formula, symmetry, method, cell volume V (hexagonal axes) [Å³], number of atoms in the cell
Bi2MgMnO6, R3, r2SCAN+U, 358.8, 30